Compound, Space group, Method, Result
Sc3Ni2IrAl3, #189, r2SCAN, volume of the unit cell 148.0 Å³; number of formula units Z 1
CsCaP, #129, MS-PBEl, volume of the unit cell (6 atoms) 219.5 Å³